DFT results

Crystal	Space group	Functional	Result
Te<sub>2</sub>AsPCl<sub>2</sub>	Pm	rVV10	volume of the unit cell (6 atoms) 159.5 Å³
InIrSm	P-62m	r²SCAN	volume of the conventional unit cell (9 atoms) 197.1 Å³; volume per atom 21.90 Å³